When Ti5W3CN3 [Imm2] is calculated with PBEsol, the density of states N(E) averaged over approximately E_F ± 0.4 eV is 0.608 states/eV per atom. When germanium-site arsenic (next to 3 In) in barium indium germanide Ba3In2Ge4 [C2/m] (sublattice concentration 1/12) is calculated with r2SCAN, the density of states N(E) averaged over approximately E_F ± 0.4 eV is 0.239 states/eV per atom. When FePbTeO6 [P-31m] is calculated with PBEsol, the density of states N(E) averaged over approximately E_F ± 0.4 eV is 0.328 states/eV per atom, the spin polarization near the Fermi level is -67.93 %, the highest spin moment of any atom is 1.814 μB and the total-energy difference E − E(ordered P312) is 125.8 meV/atom. We ran optPBE-vdW on TiCoNiAl2 intermetallic [Pm] (1:1 superlattice) and found that its density of states N(E) averaged over approximately E_F ± 0.4 eV is 0.927 states/eV per atom, its spin polarization near the Fermi level is -9.21 % and its highest spin moment of any atom is 0.606 μB. We ran r²SCAN+SOC on Hf2RhAl3 intermetallic [R-3m] and found that its density of states N(E) averaged over approximately E_F ± 0.4 eV is 0.674 states/eV per atom. When Al substituting for Fe in Ba2FeWO6 [Fm-3m] (1 in 4) is calculated with r2SCAN, the density of states N(E) averaged over approximately E_F ± 0.4 eV is 0.129 states/eV per atom, the spin polarization near the Fermi level is -96.96 %, the total magnetic moment per cell is 11 μB and the highest spin moment of any atom is 3.626 μB. When a neutral nickel vacancy in Ta2FeIr2NiZn2 [P-4m2] (cell size N_atoms = 32) is calculated with r2SCAN, the density of states N(E) averaged over approximately E_F ± 0.4 eV is 0.515 states/eV per atom. When neutral antisite tungsten on the tantalum sublattice (site 1 of 2) in ordered TaW0.5Mo0.5S4 [P3m1] (cell size N_atoms = 48) is calculated with v2-sregTM, the density of states N(E) averaged over approximately E_F ± 0.4 eV is 0.302 states/eV per atom. When Co2Ni3Pt5Cu6 intermetallic [P1] (P1 ordered phase, 47% dissimilar pairs) is calculated with r2SCAN, the density of states N(E) averaged over approximately E_F ± 0.4 eV is 0.756 states/eV per atom, the spin polarization near the Fermi level is -45.74 %, the highest spin moment of any atom is 2.095 μB and the energy measured from that of the P1 ordering with an unlike-pair fraction of 59% is 31.53 meV/atom. We ran PBEsol on phosphorus-site selenium in Al4N3P [P3m1] (sublattice concentration 1/4) and found that its density of states N(E) averaged over approximately E_F ± 0.4 eV is 0.128 states/eV per atom. We ran vdW-DF-cx on TiNbSe [P4/nmm] and found that its density of states N(E) averaged over approximately E_F ± 0.4 eV is 0.675 states/eV per atom. When ZrScRh10 intermetallic [C2/m] is calculated with r2SCAN, the density of states N(E) averaged over approximately E_F ± 0.4 eV is 1.075 states/eV per atom, the ω_max(Γ) of the simulation cell is 248.3 cm^-1 and the energy of mixing ΔE_mix (reference states: ZrRh5 and ScRh5, both in space group Cmmm) is 1.087 meV/atom.